| formula | symmetry | theory | density [g cm⁻³] |
|---|---|---|---|
| MoO5V | P4/nmm, No. 129 | r2SCAN+U | 3.90 |